SrUTi<sub>2</sub>O<sub>6</sub> (Pmn2<sub>1</sub>, no. 31), compare: mixture; LDA; volume in LDA 11.36 Å³ per atom; formation energy in LDA -3.320 eV per atom; largest moment on an atom in LDA 1.69 μB
GaAl<sub>3</sub>N<sub>4</sub> (Pmc2<sub>1</sub>, no. 26), point defect Sc<sub>Al</sub> (site 1 of 3), substituted fraction x = 1/12; SevenNet-0 (machine-learned potential); substitution energy 0.11 eV